Computed values

With HSE06 + SOC, we obtain for tetragonal Ga$_2$GeSe (I$\bar{4}$2d) a ratio of electrical conductivity to relaxation time at 900 K without doping of 0.0051 ×10¹⁸ per Ω m s.

Calculations on monoclinic CuScTe$_2$ (C2/m) with HSE06 + SOC yield an undoped electrical conductivity normalised by relaxation time τ (third principal axis, 300 K) of 0.00016 ×10¹⁸ per Ω m s, an undoped electrical conductivity normalised by relaxation time τ (third principal axis, 600 K) of 0.052 ×10¹⁸ per Ω m s and an undoped electrical conductivity normalised by relaxation time τ (third principal axis, 900 K) of 0.46 ×10¹⁸ per Ω m s.

With r2SCAN + SOC, we obtain for tetragonal LaB$_2$C$_2$ (P4/mbm) (remark: The undoped crystal's own electrons and holes change the coefficient by 10 μV/K or more up to 10²¹ per cm³ at 300 K, up to 10²¹ at 600 K and up to 10²¹ at 900 K, and the second set's often at heavier doping and lower temperature too. Those values, of which some even have their sign reversed, hang on the overlap, and on giving electrons and holes the same relaxation time. r2SCAN can close a real gap) a ratio of electrical conductivity to relaxation time at room temperature without doping of 450 ×10¹⁸ per Ω m s, a ratio of electrical conductivity to relaxation time at 600 K without doping of 450 ×10¹⁸ per Ω m s and a ratio of electrical conductivity to relaxation time at 900 K without doping of 450 ×10¹⁸ per Ω m s.

Calculations on stannite-type Cu$_2$ZnGeSe$_4$ with r2SCAN + SOC (remark: The undoped crystal's own electrons and holes change the coefficient by 10 μV/K or more up to 10¹⁹ per cm³ at 300 K, up to 10²⁰ at 600 K and up to 10²⁰ at 900 K, and the second set's often at heavier doping and lower temperature too. Those values, of which some even have their sign reversed, hang on the gap, and on giving electrons and holes the same relaxation time. r2SCAN usually makes a gap too narrow. HSE06 gives these bands a gap of 0.73 eV) yield an undoped electrical conductivity over relaxation time along the a axis at room temperature of 0.25 ×10¹⁸ per Ω m s, an undoped electrical conductivity over relaxation time along the a axis at 600 K of 1.1 ×10¹⁸ per Ω m s, an undoped electrical conductivity over relaxation time along the a axis at 900 K of 3.0 ×10¹⁸ per Ω m s, a conductivity-to-relaxation-time ratio (undoped, c direction, 300 K) of 0.19 ×10¹⁸ per Ω m s, a conductivity-to-relaxation-time ratio (undoped, c direction, 600 K) of 0.93 ×10¹⁸ per Ω m s and a conductivity-to-relaxation-time ratio (undoped, c direction, 900 K) of 2.5 ×10¹⁸ per Ω m s.